Compound & Space group & Case & Method & Remark & Result & expt. \\
\hline
MgMo9Zn7Al18Ge & P1, No. 1 & - & r2SCAN & - & average volume per atom 14.8 Å3/atom & - \\
cadmoselite (CdSe) & - & point defect La_Cd & r2SCAN+rVV10 with HSE06 band edges & further charges may be stable & donor level (+1/0) above E_v 1.57 eV; donor level (+1/0) below E_c 0.02 eV & - \\
Ba3IrPt & R-3m, No. 166 & - & r2SCAN+rVV10 & - & average volume per atom 40.8 Å3/atom & - \\
CrSbO5 & C2/c & - & r2SCAN+U & - & AFM–PM transition temperature T_N 20 K; magnetic ordering temperature in the mean-field approximation 80 K; asymptotic Curie temperature -85 K & - \\
La2TlGe2 & P4/mbm, No. 127 & - & r2SCAN & - & average QTAIM charge of La 1.44 e; average QTAIM charge of Tl -0.55 e; average QTAIM charge of Ge -1.16 e & - \\
NiNCl2 & C2/m, No. 12 & - & r2SCAN+U+rVV10 & - & site-projected magnetic moment of Ni 1.67 μ_B & - \\
C6H4N3Cl & P-1, No. 2 & - & r2SCAN+rVV10 & - & stiffness matrix element C45 -1.5 GPa; stiffness matrix element C46 -0.8 GPa; stiffness matrix element C56 2.3 GPa & - \\
LaInOSe2 & Aem2, No. 39 & - & HSE06 & - & calculated band gap 1.97 eV & - \\
B3 BeSe & - & - & r2SCAN+rVV10 & - & volumetric mass density 4.26 g cm⁻³; energy relative to competing phases -943 meV per atom; cohesion energy 4.23 eV atom⁻¹ & density 4.315 g/cm³ (sphalerite), cohesive energy 725 kJ/mol (heats of formation) \\
Er2O2S & P-3m1 & - & r2SCAN & - & root mean square atomic displacement (Er, ∥ c, 298 K) 0.062 angstrom; root-mean-square displacement of erbium perpendicular to the c axis at 298 K 0.061 angstrom; root mean square atomic displacement (O, ∥ c, 298 K) 0.070 angstrom; root-mean-square displacement of oxygen perpendicular to the c axis at 298 K 0.072 angstrom; root mean square atomic displacement (S, ∥ c, 298 K) 0.067 angstrom; root-mean-square displacement of sulfur perpendicular to the c axis at 298 K 0.073 angstrom & - \\
Rb2LiAmCl6 & Fm-3m & - & r2SCAN+rVV10 & - & cohesion energy 3.70 eV atom⁻¹; volumetric mass density 3.77 g cm⁻³ & - \\
RbAl2Br8 & C2/m & - & r2SCAN+rVV10 & - & real permittivity ε′ at 633 nm 2.0; optical dielectric constant (imaginary part, 633 nm) 0.09 & - \\
Ag2HgSnSe2S2 & C2 & - & r2SCAN + spin-orbit coupling & The undoped crystal's own electrons and holes change the coefficient by 10 μV/K or more up to 10¹⁸ per cm³ at 300 K, up to 10¹⁹ at 600 K and up to 10²⁰ at 900 K, and the second set's often at heavier doping and lower temperature too. Those values, of which some even have their sign reversed, hang on the gap, and on giving electrons and holes the same relaxation time. r2SCAN usually makes a gap too narrow. HSE06 gives these bands a gap of 0.74 eV & Seebeck coefficient at zero doping and 300 K with 1/τ(E) ∝ DOS(E) -315 uV/K; Seebeck coefficient at zero doping and 600 K with 1/τ(E) ∝ DOS(E) -146 uV/K; Seebeck coefficient at zero doping and 900 K with 1/τ(E) ∝ DOS(E) -97 uV/K & - \\
TlHg3Se2 & C2/m, No. 12 & - & r2SCAN+rVV10 & - & ΔE_f -0.20 eV atom⁻¹ & - \\
SrZr4(PO4)6 & R-3, No. 148 & (10-14) surface, terminated by O over ZrO, from the bulk band edges & r2SCAN & - & surface ionization potential (IP) 7.56 eV & - \\
Cu2PuBr8 & C2/m, No. 12 & - & r2SCAN+U+rVV10 & - & distance to the convex hull 77 meV per atom; volumetric mass density 4.88 g cm⁻³ & - \\